DFT results

orthorhombic Sc₂ZrAl₂ (space group Cmcm) was studied in r²SCAN, where its nearest neighbours (Sc–Al) equals 2.97 Å, its nearest neighbours (Zr–Al) equals 2.98 Å and its nearest neighbours (Sc–Sc) equals 2.99 Å. triclinic SrSn₄Se₆ (space group P1) was studied in r2SCAN+rVV10, where its energy above hull equals 90 meV/atom, its cohesive energy equals 3.64 eV/atom, its density equals 5.28 g/cm³ and its formation energy with spin-orbit coupling equals -0.720 eV/atom. Within r²SCAN, rhombohedral AuAlS₂ (space group R-3m) is found to have a volume of 19.3 Å³ per atom. tetragonal ordered Mg₀.₅Cd₀.₅S₀.₅Te₀.₃₇₅Se₀.₁₂₅ (space group I4/mmm) was studied in r²SCAN, where its formation energy equals -0.88 eV per atom. Within r²SCAN, Te vacancy in zinc-blende CdTe (space group F-43m) is found to have a transition level above valence band (+2/0) of 0.78 eV. Within r²SCAN, Mg2Pt3Zn (space group P-3m1) is found to have a field gradient Vzz (Mg) of 0.03 ×10²¹ V/m², a field gradient Vzz (Zn) of -0.35 ×10²¹ V/m², a field gradient's asymmetry (Zn) of 0.00, a quadrupole coupling size (Zn) of 1.03 MHz and a highest NQR line (Zn) of 0.309 MHz. A neutral interstitial helium atom (Heᵢ) in hexagonal Sc₃Cu₂Zn₃ (space group P-62m) (24-atom cell, from the pure elements) was studied in optPBE-vdW (remark: doubtful: it includes the strain energy of another functional's geometry), where its formation energy equals 1.57 eV. Fe4CoSiB2 (space group I4/mcm) was studied in r²SCAN, where its unscreened plasma energy of free electrons equals 3.95 eV, its sunlight absorbed by an opaque piece equals 41 %, its daylight through a 10 nm film equals 25 % and its mean interband ε2 from 800 to 2500 nm equals 35.